We ran r²SCAN+rVV10 on orthorhombic Ti₅As₂ (#26) and found that its unit cell volume (28 atoms) is 449.1 Å³. We ran PBEsol on La5Ir2Zn5 (C2/m) and found that its unit cell volume is 571.3 Å³ and its number of formula units Z is 2. When AuBi (Cmcm) is calculated with PET-OMAD-S (machine-learned potential), the conventional cell volume (8 atoms) is 202.1 Å³. When orthorhombic Ru₄Pt₄Sb (#51) is calculated with r2SCAN, the volume of the unit cell (Z = 2) is 285.7 Å³. We ran LDA on CoTe (P63/mmc) and found that its volume of the conventional unit cell is 67.13 Å³ and its number of formula units Z is 2. When β2-Na₂ThF₆ is calculated with r2SCAN, the cell volume V (Z = 1) is 117.5 Å³. When monoclinic CaRuO₄F (#12) is calculated with LDA, the unit cell volume is 441.2 Å³ and the number of atoms in the cell is 28. When cubic Zr₄Ni₇Ge₆ (#229) is calculated with PBE, the cell volume (34 atoms) is 502.5 Å³.